Ge$_{3}$Si$_{2}$O$_{25}$P$_{6}$ (P$\bar{3}$1c), $\mathrm{V_{P}}^{0}$, P-rich
functional: r2SCAN
unrelaxed formation energy E$_{f}$: 16.19 eV
total moment difference (final − initial): 1 μB

In$_{4}$IrSr (Pmma), $\mathrm{V_{In}}^{0}$, Wyckoff position 2f at (0.25, 0.5, 0.06), in the In-rich limit
functional: r2SCAN
unrelaxed formation energy E$_{f}$: 1.70 eV
total moment difference (final − initial): 0.0 μB

URuB4 (Cmmm), neutral U vacancy, U-rich
functional: r2SCAN
unrelaxed formation energy E$_{f}$: 4.42 eV
total moment difference (final − initial): 1.9 μB

Sc4TaRh5 (P4/mmm), neutral Ta vacancy, Ta-rich
functional: r2SCAN
unrelaxed formation energy E$_{f}$: 1.37 eV
total moment difference (final − initial): 0.0 μB

TaWMn4 (P-3m1), neutral Mn vacancy, site 6i at 0.17 0.83 0.75, Mn-rich
functional: r2SCAN
unrelaxed formation energy E$_{f}$: 2.48 eV
total moment difference (final − initial): 3 μB

SrCaGe (Pnma), neutral Sr vacancy, Sr-rich
functional: r2SCAN
unrelaxed formation energy E$_{f}$: 3.47 eV
total moment difference (final − initial): 0.0 μB

SrPt3Al2 (P6/mmm), neutral Sr vacancy, Sr-rich
functional: r2SCAN
unrelaxed formation energy E$_{f}$: 3.81 eV
total moment difference (final − initial): 0.0 μB

hexagonal mercury monoxide, $\mathrm{V_{O}}^{0}$, O-rich
functional: r²SCAN+rVV10
unrelaxed formation energy E$_{f}$: 2.30 eV
total moment difference (final − initial): 0.0 μB

InSbS$_{3}$ (Pnma), $\mathrm{V_{S}}^{0}$, S-rich growth conditions, 4c site at fractional coordinates (0.31, 0.25, 0.21)
functional: r²SCAN+rVV10
unrelaxed formation energy E$_{f}$: 2.32 eV
total moment difference (final − initial): 0.0 μB

SmTe3 (Cmcm), neutral Te vacancy, site 4c at 0 0.93 0.25, Te-rich
functional: r²SCAN+rVV10
unrelaxed formation energy E$_{f}$: 0.87 eV

rhombohedral lanthanum gallium oxide, $\mathrm{V_{La}}^{0}$, La-rich
functional: r2SCAN
unrelaxed formation energy E$_{f}$: 14.98 eV
total moment difference (final − initial): 1 μB

orthorhombic ZnGeN2 (Pna21), neutral N vacancy, site 4a at 0.07 0.61 0.36, N-rich
functional: r2SCAN
unrelaxed formation energy E$_{f}$: 3.49 eV
total moment difference (final − initial): 1 μB

AlY$_{3}$N (Pm$\bar{3}$m), $\mathrm{V_{Y}}^{0}$, Y-rich
functional: r2SCAN
unrelaxed formation energy E$_{f}$: 2.84 eV

CuNbTe2 (P21/m), neutral Nb vacancy, Nb-rich
functional: r2SCAN
unrelaxed formation energy E$_{f}$: 2.04 eV
total moment difference (final − initial): 0.0 μB

K$_{3}$BS$_{3}$ (P2$_{1}$/c), $\mathrm{V_{B}}^{0}$, B-rich
functional: r²SCAN+rVV10
unrelaxed formation energy E$_{f}$: 4.84 eV
total moment difference (final − initial): 1 μB

Zr$_{8}$ON$_{2}$ (C2/m), $\mathrm{V_{Zr}}^{0}$, 4i, frac. coords. 0.17 0 0.73, μ_Zr at the Zr-rich limit
functional: r2SCAN
unrelaxed formation energy E$_{f}$: 3.24 eV
total moment difference (final − initial): 0.0 μB